DFT results

Compound	Space group	Method	Incompressibility [GPa]
LiGdGe₃₀Te₂₄Se₈	P1, triclinic	r2SCAN+rVV10	38
SrTaON₂	C2/m, monoclinic	DFT (r2SCAN)	124
Ti3NiIr2GaAl2	Amm2	DFT (r2SCAN)	186
Ba₂TiSeS₃	Immm, orthorhombic	r2SCAN+rVV10	61